Calculated properties

When Ag3P2S8Y(1 1 0) [#15] (outermost layer AgS, subsurface Ag and S) is calculated with DFT (r2SCAN), the tensile surface stress averaged over directions is -0.2 N/m.

We ran r2SCAN+rVV10 on the (0 0 1) surface plane of silver aluminum selenide (AgAl5Se8) [#111] (outermost layer a half-occupied layer of Ag, subsurface 2 Se) and found that its tensile surface stress averaged over directions is 0.0 N/m.